DFT results

UVF6 (uranium vanadium fluoride) [Fm-3m]
functional: r2SCAN+U
minimum V–F interatomic distance: 2.06 Å
minimum U–F interatomic distance: 2.19 Å

alpha-Ge2Hg3K2S8
functional: r2SCAN+rVV10
minimum Ge–S interatomic distance: 2.17 Å
minimum Hg–S interatomic distance: 2.36 Å
minimum K–S interatomic distance: 3.20 Å

NiRh3Pt12 [P4/mmm]
functional: r2SCAN
minimum Ni–Pt interatomic distance: 2.72 Å
shortest Pt–Pt distance: 2.72 Å
minimum Rh–Pt interatomic distance: 2.75 Å

TiV5Sb2 (titanium vanadium antimonide) [P-4m2]
functional: r2SCAN
minimum Ti–V interatomic distance: 2.48 Å
shortest V–V distance: 2.48 Å
minimum V–Sb interatomic distance: 2.76 Å

AsCrS [Pca2_1]
functional: r2SCAN
minimum As–S interatomic distance: 2.30 Å
minimum Cr–S interatomic distance: 2.44 Å

LiPdGaF6 (lithium palladium gallium fluoride) [P-31c]
functional: r2SCAN
minimum Ga–F interatomic distance: 1.89 Å
minimum Li–F interatomic distance: 1.99 Å
minimum Pd–F interatomic distance: 2.19 Å

In3SbSe6 [P2_1/m]
functional: r2SCAN+rVV10
minimum In–Se interatomic distance: 2.64 Å
minimum Sb–Se interatomic distance: 2.69 Å

MgSb2Te4 [C2/m]
functional: r2SCAN+rVV10
minimum Mg–Te interatomic distance: 2.94 Å
minimum Sb–Te interatomic distance: 2.98 Å

Y-Ag-Ga compound Y4AgGa12 [Im-3m]
functional: r2SCAN
minimum Ag–Ga interatomic distance: 2.65 Å
shortest Ga–Ga distance: 2.73 Å
minimum Y–Ga interatomic distance: 3.06 Å

Ti-Nb-Ir compound TiNb2Ir3 [Cmmm]
functional: r2SCAN
minimum Ti–Ir interatomic distance: 2.66 Å
minimum Nb–Ir interatomic distance: 2.70 Å

As2O5 [P212121]
functional: r2SCAN
minimum As–O interatomic distance: 1.68 Å

Ni3Rh3Zn [R-3]
functional: r2SCAN
shortest Ni–Ni distance: 2.51 Å
minimum Ni–Rh interatomic distance: 2.55 Å
minimum Ni–Zn interatomic distance: 2.55 Å

ZrCoNiAl [F-43m]
functional: r2SCAN
minimum Co–Al interatomic distance: 2.64 Å
minimum Zr–Ni interatomic distance: 2.64 Å

LaPd7O12 (lanthanum palladium oxide) [Im-3]
functional: r2SCAN
minimum Pd–O interatomic distance: 2.00 Å
minimum La–O interatomic distance: 2.63 Å

Y2Ir3PdGe4 (yttrium iridium palladium germanide) [P-4m2]
functional: r2SCAN
minimum Ir–Ge interatomic distance: 2.39 Å
minimum Pd–Ge interatomic distance: 2.51 Å
minimum Y–Ir interatomic distance: 3.18 Å

TaMnP (tantalum manganese phosphide) [Pnma]
functional: r2SCAN
minimum Mn–P interatomic distance: 2.33 Å
minimum Ta–P interatomic distance: 2.56 Å